compound; symmetry; functional; remark; result
tetragonal K2AlH5; P4/mmm, No. 123; r2SCAN meta-GGA; -; unit-cell volume (Z = 1) 123.2 Å³
tetragonal strontium indium sulfide; I422, No. 97; r2SCAN meta-GGA; -; "unit-cell volume 368.0 Å³; number of formula units Z 2"
trigonal Mg2Ta2V2O9; P-3c1, No. 165; r2SCAN meta-GGA; -; "unit-cell volume (30 atoms) 325.8 Å³; volume per atom 10.86 Å³"
orthorhombic Cs3CuGe4; Pmmn, No. 59; r2SCAN meta-GGA; -; "unit-cell volume 569.3 Å³; number of atoms in the cell 16"
δ-Lu4Hf3O12; -; r2SCAN meta-GGA; -; "unit-cell volume (hexagonal axes) 714.2 Å³; number of formula units Z 3"
orthorhombic Na2PdH3; Immm, No. 71; r2SCAN meta-GGA; -; "unit-cell volume 147.7 Å³; number of formula units Z 2"
LaAgOSe; P3m1; DFT (PBE); -; "unit-cell volume (4 atoms) 95.54 Å³; volume per atom 23.89 Å³"
monoclinic TaMo; C2/m, No. 12; DFT (PBEsol); -; unit-cell volume (Z = 6) 196.5 Å³
orthorhombic AgCu3O2; Cmce, No. 64; DFT-LDA; -; "unit-cell volume 318.1 Å³; number of atoms in the cell 24"
TiSnSe4; P2/m; PBE+D3(BJ); -; "unit-cell volume (Z = 1) 139.8 Å³; volume per atom 23.30 Å³"
orthorhombic MgZnO2; Pmn21, No. 31; r²SCAN+rVV10; -; "unit-cell volume (16 atoms) 187.5 Å³; volume per atom 11.72 Å³"
monoclinic MoIr5; P2/m, No. 10; PET-OMat-S (machine-learned potential); -; unit-cell volume (6 atoms) 87.83 Å³
zinc-blende aluminum arsenide; F-43m, No. 216; CHGNet 0.3.0 (machine-learned potential); -; "unit-cell volume (8 atoms) 188.5 Å³; volume per atom 23.57 Å³"
BaFe2Se4; I4/m; r2SCAN meta-GGA; "not the ground state; doubtful"; "unit-cell volume 326.3 Å³; number of formula units Z 2"
orthorhombic Ga4As3Bi; Pmm2, No. 25; CHGNet 0.3.0 (machine-learned potential); -; "unit-cell volume 206.9 Å³; number of formula units Z 1"
tetragonal In5P2As3; I-4m2, No. 119; PET-MAD-S 1.6 (machine-learned potential); -; "unit-cell volume 546.1 Å³; number of formula units Z 2; volume per atom 27.30 Å³"
hexagonal niobium diboride; -; r²SCAN+rVV10; -; "unit-cell volume 27.63 Å³; number of atoms in the cell 3"
orthorhombic magnesium germanium nitride; -; BLYP+D3; -; "unit-cell volume 198.3 Å³; number of atoms in the cell 16"
cubic MnFe15; Pm-3m, No. 221; DFT (PBEsol); -; "unit-cell volume (16 atoms) 175.4 Å³; volume per atom 10.96 Å³"
rhombohedral BaPdZnGa; R3m, No. 160; SCAN+rVV10; -; "unit-cell volume (hexagonal axes) 287.3 Å³; number of atoms in the cell 12"
triclinic AlSeH; P1, No. 1; MACE-MPA-0+D3(BJ) (machine-learned potential); -; unit-cell volume (6 atoms) 119.9 Å³
C15 CaAl2; Fd-3m, No. 227; DFT-LDA; -; "unit-cell volume (Z = 8) 486.4 Å³; volume per atom 20.27 Å³"
tetragonal germanium; I4/mmm, No. 139; Tersoff (force field); -; "unit-cell volume (8 atoms) 193.3 Å³; volume per atom 24.16 Å³"
LiY27B53; P-6m2; r2SCAN meta-GGA; -; "unit-cell volume (Z = 1) 993.9 Å³; volume per atom 12.27 Å³"
orthorhombic Zr2PtSi2; Immm, No. 71; HSE12; -; "unit-cell volume 167.5 Å³; number of atoms in the cell 10"
CaMg2Se3; Immm; PET-MAD-S 1.6 (machine-learned potential); -; "unit-cell volume 269.5 Å³; number of formula units Z 2"
trigonal Na3LuSb2F12; P3, No. 143; r2SCAN meta-GGA; -; "unit-cell volume 231.1 Å³; number of atoms in the cell 18"
hexagonal TaSnS2; P63/mmc, No. 194; r2SCAN meta-GGA; -; "unit-cell volume (8 atoms) 167.9 Å³; volume per atom 20.98 Å³"
cubic TiRhCoCu; F-43m, No. 216; r²SCAN-L; -; "unit-cell volume 208.3 Å³; number of formula units Z 4; volume per atom 13.02 Å³"
chalcopyrite copper gallium telluride; -; DFT (PBEsol); -; "unit-cell volume 428.1 Å³; number of formula units Z 4"
monoclinic In2GaAsPSb; Cm, No. 8; HSE06 hybrid DFT; -; "unit-cell volume 330.2 Å³; number of formula units Z 2"
HfAg2; P6/mmm; PET-OMat-S (machine-learned potential); -; "unit-cell volume 56.25 Å³; number of atoms in the cell 3"